Calculated properties

[DFT-PBEsol] europium iron garnet (Ia-3d, #230): total spin moment per formula unit = 13.0 μB
[r2SCAN+D4] LiUO2(AsO4)·4H2O (P4/n, #85): net magnetic moment = 0.00 μB/formula unit
[r2SCAN+rVV10] beta-gallium(II) selenide: magnetic moment per formula unit = 0.00 μB
[DFT (r2SCAN)] strontium magnesium iodide SrMg2I6 (P-31m, #162): net magnetic moment = 0.00 μB per formula unit